First-principles data

Compound	Space group	Functional	Result
monoclinic SrPb5S6	C2/m	r2SCAN0	cell volume V (Z = 2) 639.4 Å³
rhombohedral Ca2Ir3Ga	R-3m	r2SCAN	cell volume V (hexagonal axes, Z = 3) 320.0 Å³
BaFe2O3(OH)2·9H2O	P-1	r2SCAN+rVV10	cell volume V (Z = 2) 649.0 Å³
C6O3N6	P63/m	r2SCAN+rVV10	cell volume V 410.4 Å³; number of formula units Z 2